First-principles data

| Compound | Space group | Case | Theory | Result |
|---|---|---|---|---|
| BaLaMgRuO6 | Cm, No. 8 | - | HSE06 hybrid DFT | calculated direct gap E_g^dir 2.57 eV |
| CaCu3Fe2Sb2O12 | Pn-3, No. 201 | - | r²SCAN+U | net magnetic moment μ 0.35 μB/atom |
| stannite Cu2HgGeS4 | I-42m | - | r2SCAN meta-GGA | main component V_zz of the EFG tensor at Cu -0.60 ×10²¹ V/m²; EFG asymmetry parameter η at the Cu site 0.00; Cu NQCC (absolute value) 3.19 MHz; Cu NQR frequency ν_NQR (highest line) 1.59 MHz; main component V_zz of the EFG tensor at Ge -1.08 ×10²¹ V/m²; EFG asymmetry parameter η at the Ge site 0.00 |
| PtGeSe | Pca21, No. 29 | - | r²SCAN+rVV10 | bulk modulus 140 GPa |
| CuCoAlO4 | P4122, No. 91 | - | r²SCAN+U | average phonon frequency of the Cu atoms 264 1/cm; average phonon frequency of the Co atoms 223 1/cm; average phonon frequency of the Al atoms 413 1/cm; average phonon frequency of the O atoms 481 1/cm |
| chalcopyrite cadmium germanium arsenide | - | at 600 K | r²SCAN+rVV10 | median free path ℓ of the phonons that carry heat 87 nm; median group velocity of heat-carrying phonons 2.2 km s⁻¹; median heat-carrier lifetime 35 ps |
| Cs2Hg | R-3m, No. 166 | - | vdW-DF-cx | atomic volume 68.4 Å3/atom |
| Hf5ZrRu6 | Cmmm, No. 65 | - | r2SCAN meta-GGA | color coordinate L* 76; CIELAB a* 1; CIELAB b* 4; CIE 1976 a,b chroma 4 |